Compound; Space group; Method; Result
monoclinic Cl4HIn; C2/c, #15; r2SCAN+rVV10 shifted to the HSE06 gap; "RI (long-wavelength limit) 1.71; high-frequency dielectric constant 2.94; 589 nm refractive index 1.74; birefringence Δn at long wavelengths 0.134; optical anisotropy Δn (589 nm) 0.142; Abbe value 36"
monoclinic potassium thallium yttrium chloride (KTl2YCl6); P2_1/c, #14; r2SCAN+rVV10 shifted to the HSE06 gap; "RI (long-wavelength limit) 1.83; high-frequency dielectric constant 3.36; 589 nm refractive index 1.88; birefringence Δn at long wavelengths 0.019; optical anisotropy Δn (589 nm) 0.021; Abbe value 28"
triclinic cesium iron bromide (Cs2FeBr4); P-1, #2; r2SCAN+U+rVV10 shifted to the HSE06 gap; "RI (long-wavelength limit) 1.73; high-frequency dielectric constant 3.00; 589 nm refractive index 1.77; birefringence Δn at long wavelengths 0.013; optical anisotropy Δn (589 nm) 0.014; Abbe value 31"
orthorhombic calcium gold fluoride (CaAu2F8); Pnnm, #58; r2SCAN shifted to the HSE06 gap; "RI (long-wavelength limit) 1.62; high-frequency dielectric constant 2.62; 589 nm refractive index 1.64; birefringence Δn at long wavelengths 0.241; optical anisotropy Δn (589 nm) 0.261; Abbe value 42"
orthorhombic cesium lithium chloride (Cs2LiCl3); Cmcm, #63; r2SCAN+rVV10 shifted to the HSE06 gap; "RI (long-wavelength limit) 1.64; high-frequency dielectric constant 2.70; 589 nm refractive index 1.66; birefringence Δn at long wavelengths 0.008; optical anisotropy Δn (589 nm) 0.009; Abbe value 50"
triclinic cesium silver neptunium sulfide (Cs2AgNp3S8); P1, #1; r2SCAN+rVV10 shifted to the HSE06 gap; "RI (long-wavelength limit) 2.62; high-frequency dielectric constant 6.85; 589 nm refractive index 2.24; birefringence Δn at long wavelengths 0.654; optical anisotropy Δn (589 nm) 0.134; photon energy hν at the 1 per micron onset of direct absorption 0.91 eV"
orthorhombic C2LaNaO6; Pmc2_1, #26; r2SCAN shifted to the HSE06 gap; "RI (long-wavelength limit) 1.67; high-frequency dielectric constant 2.78; 589 nm refractive index 1.68; birefringence Δn at long wavelengths 0.129; optical anisotropy Δn (589 nm) 0.134; Abbe value 65"
monoclinic lanthanum aluminum oxide (La4Al6O15); C2/c, #15; r2SCAN shifted to the HSE06 gap; "RI (long-wavelength limit) 1.80; high-frequency dielectric constant 3.22; 589 nm refractive index 1.82; birefringence Δn at long wavelengths 0.016; optical anisotropy Δn (589 nm) 0.016; Abbe value 49"